DFT results

Task: estimate the r²SCAN result for the (101) surface of stannite Cu2HgSnSe4 (I-42m) (ending in half a plane of Hg over Se).
Answer: Hg surface-atom displacement along the outward normal, referenced to the slab center -1.09 Å

Q: What does r²SCAN give for the Hf1 O1 Zr1 (131) surface (P21/c) (Hf1 O1 Zr1 termination above Hf1 O1 Zr1)?
A: The O surface-atom displacement along the outward normal, referenced to the slab center is -0.07 Å, the Zr surface-atom displacement along the outward normal, referenced to the slab center is -0.12 Å and the Hf surface-atom displacement along the outward normal, referenced to the slab center is -0.14 Å.